According to SevenNet-l3i5 (machine-learned potential), intermetallic HfAu₄ (No. 139) has a softest optical mode frequency at q = 0 (negative if unstable) of 46.37 cm⁻¹.